First-principles data

r2SCAN+U+rVV10 predicts that NiMn2O8 (#147) (calculated at 300 K) has a phonon frequency at which cumulative κ_lat reaches 50% of the total of 55 cm^-1 and a phonon frequency at which cumulative κ_lat reaches 90% of the total of 158 cm^-1.